{"compound": "HfAs₈O₁₈", "space_group": "C2/c, No. 15", "system": "N-on-O substitution (NO), site 8f at 0.05 0.46 0.15", "method": "r2SCAN with HSE06 band edges", "zero phonon line (electron capture at charge 0) [eV]": 3.48, "relaxation energy (electron capture at charge 0) [eV]": 1.48, "mean phonon energy (electron capture at charge 0) [meV]": 53, "lower bound on the Huang Rhys factor (electron capture at charge 0)": 28.1, "classical barrier to nonradiative capture (electron capture at charge 0) [eV]": 0.67, "emission peak if radiative (electron capture at charge 0) [eV]": 2.00}
{"compound": "Cd2ZnO3", "space_group": "Imm2", "system": "Cr on Zn's site", "method": "r2SCAN with HSE06 band edges", "remark": "further charges may be stable; Its formation energy is below zero at every Fermi level, so either the crystal takes up this defect in bulk, or a competing phase that would limit it isn't listed", "zero phonon line (electron capture at charge +3) [eV]": 0.96, "relaxation energy (electron capture at charge +3) [eV]": 0.59, "mean phonon energy (electron capture at charge +3) [meV]": 74, "lower bound on the Huang Rhys factor (electron capture at charge +3)": 8.1, "classical barrier to nonradiative capture (electron capture at charge +3) [eV]": 0.05}